Computed values

## Cs2Zn3Te4 (#72)
r²SCAN results
formation energy: -0.87 eV/atom

## Ca3Ni2As3 (Cmcm)
r²SCAN results
formation energy: -0.95 eV/atom

## Li12Al13O26 (#148)
r²SCAN results
formation energy: -2.92 eV/atom

## Tl2Zr(BO3)2 (#166)
r²SCAN results
formation energy: -2.45 eV/atom

## 27R-SiC (R3m)
HSE06 results
formation energy: -0.28 eV/atom
expt.: SiC (cubic, beta, F-43m): formation enthalpy -65.3 kJ/mol (298.15 K)

## CaAuSi (#12)
r²SCAN results
formation energy: -0.70 eV/atom

## Mn3Ni2 (P4/mmm)
GGA-PBEsol results
remark: doubtful
formation energy: 0.07 eV/atom

## La3WO6(BO3) (#173)
HSE06 results
formation energy: -3.16 eV/atom